LDA run on cubic F3Mg3N (space group Pm-3m), +2.4% biaxial strain parallel to (111), zero out-of-plane strain finished: ΔE vs. the undeformed cell = 10.46 meV atom⁻¹, average in-plane normal stress (+ tensile, − compressive) = 6.724 GPa
Stillinger-Weber (force field) run on wurtzite GaN (space group P63mc), -1.5% (0001) biaxial strain finished: ΔE vs. the undeformed cell = 6.703 meV atom⁻¹, average in-plane normal stress (+ tensile, − compressive) = -6.323 GPa
PBEsol run on cubic AsB (space group F-43m), uniaxial [110] strain of -2.25%, laterally clamped finished: ΔE vs. the undeformed cell = 7.375 meV atom⁻¹, σ (uniaxial, tension positive) = -7.806 GPa
LDA (VWN) run on YGaN2 (space group P3m1), +1.2% biaxial strain in the (0001) plane (remark: doubtful: it includes the strain energy of another functional's geometry) finished: ΔE vs. the undeformed cell = 5.272 meV atom⁻¹